Simulation summary

| crystal | space group | functional | remark | enthalpy of mixing ΔH_mix from the Pmmn end members MoWPt4 and MoWPd4 [meV/atom] |
|---|---|---|---|---|
| PtPd7W2Mo2 | Pmm2 | mBEEF | doubtful: it includes the strain energy of another functional's geometry | -6.553 |